| Formula | Space group | Method | Result |
|---|---|---|---|
| C14 VBe$_{2}$ | P6$_{3}$/mmc | r²SCAN | volume of the conventional unit cell 116.2 Å³; number of formula units Z 4 |
| (H$_{3}$O)CF$_{3}$SO$_{3}$ | P2$_{1}$/c | r2SCAN+rVV10 | volume of the unit cell 512.2 Å³; number of formula units Z 4 |
| full-Heusler Fe$_{2}$HfSi | - | r²SCAN | unit cell volume (Z = 4) 200.6 Å³ |
| Ti$_{3}$CN$_{2}$ | P$\bar{3}$m1 | GGA-PBE | volume of the conventional unit cell 58.64 Å³; number of atoms in the cell 6 |